CoFe$_5$ (P2/m, no. 10)
functional: EAM (force field)
conventional cell volume: 69.65 Å³
number of atoms in the cell: 6
volume per atom: 11.61 Å³

Ga$_2$BePt$_2$ (P$\bar{3}$m1, no. 164)
functional: GGA-PBEsol
conventional cell volume (Z = 1): 73.60 Å³